Calculated properties

Within r2SCAN, Ca2Ag4InSn3 (P-4m2) is found to have a volume of the conventional unit cell of 240.9 Å³ and a number of atoms in the cell of 10.
Within r2SCAN+U, Mg8ZnMo15O32 (#8) is found to have a unit cell volume of 1346 Å³ and a number of formula units Z of 2.
Within r2SCAN+rVV10, CaCdTe2 (#166) is found to have a cell volume (hexagonal axes) of 359.6 Å³, a number of atoms in the cell of 12 and a volume per atom of 29.97 Å³.
MgNiGe2 (#63) was studied in r2SCAN, where its cell volume V equals 249.6 Å³, its number of atoms in the cell equals 16 and its volume per atom equals 15.60 Å³.
Within PBEsol, MgHf2C (#194) is found to have a unit-cell volume (8 atoms) of 142.9 Å³.
Li4HF3 (#221) was studied in PET-MAD-S 1.6 (machine-learned potential), where its unit cell volume equals 63.84 Å³ and its number of atoms in the cell equals 8.
AlN (P63/mmc) was studied in HSE06, where its unit-cell volume equals 33.44 Å³ and its number of atoms in the cell equals 4.
Within r2SCAN+U, Ba2NiPoO6 (#225) is found to have a unit cell volume of 564.8 Å³ and a number of atoms in the cell of 40.